Computed values

## BeFe6B2 (#140)
DFT (r2SCAN) results
theoretical band gap: 0.00 eV

## ZnY3C (#63), wavelength: 532, thickness: 10
PBEsol, from the optical spectrum results
plasma energy of the free electrons: 2.37 eV

## PbPdCa (#189)
DFT-PBE results
density: 8.16 g/cm³
energy above competing phases: -38 meV/atom
cohesive energy: 3.47 eV/atom
states at Fermi level: 0.50 per eV per atom

## Ni2ZrLu (#38)
DFT (r2SCAN) results
bulk modulus: 116 GPa

## In2LaN3 (#164)
DFT (r2SCAN) results
theoretical band gap: 0.61 eV

## stolzite (PWO)
DFT (r2SCAN) results
hole mass in the heaviest direction: 3.60 mₑ
holes' distance to the next band at their edge: 0.60 eV
electrons' least distance to the next band, among the states near their edge: 0.38 eV
holes' least distance to the next band, among the states near their edge: 0.20 eV

## ordered In0.2Al0.8P (#82)
r2SCANh results
volume: 21.4 Å³ per atom

## molybdenum trifluoride (#155)
r2SCAN+U results
formation energy: -2.69 eV per atom

## VNaO2F2 (#4)
DFT (r2SCAN) results
remark: without LO-TO splitting
highest zone-center phonon frequency: 1074 cm⁻¹

## HS2O4Cl3 (#1)
r2SCAN+D4 results
density: 2.16 g/cm³

## gallium(II) sulfide (#166), two-dimensional structure, number of layers: 2
PBE+D3(BJ) results
cleavage energy: 0.31 J/m²

## ScZn2SbO6 (#146)
G0W0 from r2SCAN (with r2SCAN's spin-orbit coupling added) results
theoretical least direct gap by G0W0 with spin-orbit coupling: 4.97 eV
theoretical excess of the least direct gap over the band gap by G0W0 with spin-orbit coupling: 0.02 eV

## VFeCs2O5 (#74)
DFT (r2SCAN) results
largest atomic moment: 3.50 μB
magnetisation: 0.00 T
lead of parallel spins over the best other order: -324 meV per magnetic atom

## TaWS2Se2 (P3m1), +0.75% biaxial strain in the (0001) plane
r2SCAN+rVV10 results
strain normal to the (0001) plane: -0.255 %

## Cs2RuCl7 (Fm-3m)
r2SCAN+rVV10 results
remark: the magnetic order is undecided
largest atomic moment: 1.83 μB
magnetisation: 0.12 T
size of the spin polarisation at Fermi level: 97 %
lead of parallel spins over the best other order: 2.3 meV per magnetic atom

## face-centered cubic aluminum, at 6 GPa
DFT (r2SCAN) results
electron-phonon coupling constant λ: 0.305
electrons' mean free path at 300 K: 35.41 nm
experimental value: Al (Fm-3m) at ambient pressure: electron–phonon coupling constant = 0.38 (by McMillan's formula)

## Tl2Mo3As3 (#187)
a learned potential, Reuss's bound at 300 K, on a structure that the potential relaxed and DFT didn't results
Reuss bulk modulus at 300 K by a learned potential: 38.8 GPa

## Ru3RbO6 (#63)
r2SCAN+rVV10 results
net magnetic moment: 0.50 μB per atom

## CrTlCl3 (#15)
a study of an altermagnet's splitting in HSE06 (with r2SCAN+U's k-mesh correction) results
mean altermagnetic splitting in HSE06: 0.028 eV

## AgLi2P (#194)
hybrid DFT (HSE06) results
theoretical band gap: 0.00 eV

## SiB3N3H4 (C2)
r2SCAN+rVV10 results
formation energy: -0.76 eV per atom

## PtIrCeB2 (#43)
DFT-PBE results
density: 11.91 g/cm³
energy above competing phases: 132 meV/atom
cohesive energy: 6.57 eV/atom
states at Fermi level: 0.99 per eV per atom

## InCsTe2 (#140)
r2SCAN+rVV10 results
lowest optical vibration at Γ: 44 cm⁻¹
highest vibration at Γ, with the longitudinal shift: 186 cm⁻¹

## TlGd2 (#194)
DFT (r2SCAN) results
bulk modulus: 54 GPa